DFT results

formula  space group  theory  result
In2CS  R3m  DFT-PBEsol  cell volume V (hexagonal axes, Z = 3) 247.2 Å³; volume per atom 20.60 Å³
CmOI  Pmmn  r²SCAN+rVV10  cell volume V (6 atoms) 170.2 Å³
C₆Co₁₄GdSm₃  P6/mmm  PBE+U  cell volume V (24 atoms) 273.6 Å³
Cs2SBrF6  Fm-3m  DFT-r2SCAN  cell volume V (Z = 4) 858.6 Å³
F₂HgLi₂O  Cmc2₁  DFT-r2SCAN  cell volume V (24 atoms) 320.4 Å³; volume per atom 13.35 Å³
Ag₂Ca₃Ga₇  R3̄m  DFT-r2SCAN  cell volume V (hexagonal axes) 708.8 Å³; number of formula units Z 3
VB  I41/amd  DFT-r2SCAN  cell volume V 143.4 Å³; number of atoms in the cell 16
CNNbTa  Pmma  OFR2  cell volume V (Z = 2) 86.43 Å³
BaKO₃V  Cmce  PBE+U  cell volume V (48 atoms) 908.6 Å³; volume per atom 18.93 Å³
Au₄IO₄P  C2/m  DFT-PBEsol  cell volume V (20 atoms) 336.3 Å³
Pb7GeO16  Immm  DFT-r2SCAN  cell volume V (48 atoms) 649.0 Å³
MgAgSb  I-4c2  DFT-r2SCAN  cell volume V 1076 Å³; number of atoms in the cell 48
Cl₆Cs₂PbSn  P4/mmm  PET-OMAD-S (machine-learned potential)  cell volume V 344.7 Å³; number of atoms in the cell 10; volume per atom 34.47 Å³
AuGe₂Te₄  P4̄2m  r²SCAN+rVV10  cell volume V (7 atoms) 217.6 Å³; volume per atom 31.08 Å³
Eu₃In₂P₄  Pnnm  r²SCAN+rVV10  cell volume V 446.0 Å³; number of formula units Z 2
SrCaICl3  P21  r²SCAN+rVV10  cell volume V 346.4 Å³; number of formula units Z 2; volume per atom 28.87 Å³
Ge₂InSe₃Y₆  C2/m  r²SCAN+rVV10  cell volume V (Z = 2) 607.0 Å³
AgIn₂ZnZr₂  P6̄m2  HISS  cell volume V (6 atoms) 120.0 Å³
SiSn  P-3m1  GFN1-xTB (tight binding)  cell volume V 105.5 Å³; number of formula units Z 2
spinel Al₂CdO₄  -  SCAN+rVV10  cell volume V 584.1 Å³; number of formula units Z 8
CoN₃₂Zr₃₁  Pm3̄m  DFT-r2SCAN  cell volume V 768.0 Å³; number of atoms in the cell 64; volume per atom 12.00 Å³
BaO₃Sr₂  P3̄m1  r²SCANh  cell volume V (Z = 1) 110.3 Å³
Hf₂MgSn  P4/mmm  DFT (LDA)  cell volume V (4 atoms) 79.84 Å³
NaSr2Cd6  I41/amd  DFT-r2SCAN  cell volume V 960.1 Å³; number of formula units Z 4
C₅P₄  R3c  BEEF-vdW  cell volume V (hexagonal axes, 54 atoms) 1491 Å³
Ag₂HfO₅Rh  P2₁  DFT-r2SCAN  cell volume V 917.3 Å³; number of formula units Z 8
Zn6SeSTe4  I222  PET-OMAD-S (machine-learned potential)  cell volume V (Z = 2) 551.0 Å³
InTe₂Y  R3m  vdW-DF2  cell volume V (hexagonal axes, Z = 3) 465.0 Å³
LaReSi2  Cmcm  DFT-HSE06  cell volume V (Z = 4) 309.4 Å³
O₃Sc₂  C2/m  DFT-r2SCAN  cell volume V 242.6 Å³; number of atoms in the cell 20
LiScS2  P-3m1  DFT-r2SCAN  cell volume V 72.28 Å³; number of atoms in the cell 4
C₂Ti₃  R3m  DFT-r2SCAN  cell volume V (hexagonal axes) 182.0 Å³; number of formula units Z 3